- orthorhombic perovskite strontium metaplumbate: r²SCAN cell volume 295.2 Å³, number of formula units Z 4